Calculations on trigonal ordered Sc0.5Al0.5N (space group No. 156) with PBE yield a unit cell volume (8 atoms) of 100.5 Å³.
Calculations on orthorhombic WTeO6 (space group No. 65) with PET-OMat-S (machine-learned potential) yield a unit cell volume (48 atoms) of 731.3 Å³ and a volume per atom of 15.24 Å³.
With PET-MAD-S 1.6 (machine-learned potential), we obtain for K2InBiI6 (space group R3) a unit cell volume (hexagonal axes) of 1403 Å³, a number of atoms in the cell of 30 and a volume per atom of 46.77 Å³.
Calculations on MgMnCl4 (space group R-3m) with r²SCAN+U+rVV10 yield a unit cell volume (hexagonal axes, Z = 3) of 404.8 Å³.
Calculations on KBaB5O9 (space group P21/c) with PBE yield a unit cell volume (64 atoms) of 832.0 Å³ and a volume per atom of 13.00 Å³.
Calculations on tetragonal CaCs2P4O12 (space group No. 82) with r2SCAN yield a unit cell volume of 619.0 Å³ and a number of formula units Z of 2.
Calculations on TlCuMn2Te4 (space group Cmcm) with r²SCAN+rVV10 yield a unit cell volume (32 atoms) of 836.8 Å³.
Calculations on tetragonal PaPS (space group No. 139) with r2SCAN yield a unit cell volume (Z = 4) of 233.3 Å³ and a volume per atom of 19.44 Å³.
With r²SCAN+rVV10, we obtain for zincblende CdSe (space group No. 216) a unit cell volume (8 atoms) of 227.3 Å³ and a volume per atom of 28.41 Å³.
Calculations on Y2RuCuC (space group P4/mmm) with r2SCAN yield a unit cell volume of 93.35 Å³ and a number of atoms in the cell of 5.
With LDA, we obtain for GaSb (space group I-4m2) a unit cell volume (Z = 2) of 88.61 Å³.
Calculations on tetragonal Pt3Tl2O4 (space group No. 139) with rev-vdW-DF2 yield a unit cell volume of 346.1 Å³, a number of atoms in the cell of 18 and a volume per atom of 19.23 Å³.
Calculations on orthorhombic InPd2RuMg3Ge2 (space group No. 38) with r²SCAN+rVV10+SOC yield a unit cell volume of 299.6 Å³, a number of formula units Z of 2 and a volume per atom of 16.64 Å³.
With SevenNet-0 (machine-learned potential), we obtain for rhombohedral TaTi2NaO6 (space group No. 148) a unit cell volume (hexagonal axes, 30 atoms) of 370.9 Å³ and a volume per atom of 12.36 Å³.
With PBE, we obtain for rhombohedral RuBiO3 (space group No. 160) a unit cell volume (hexagonal axes, 15 atoms) of 201.6 Å³ and a volume per atom of 13.44 Å³.
Calculations on cubic K2GeF6 with HSE06 yield a unit cell volume (36 atoms) of 579.2 Å³.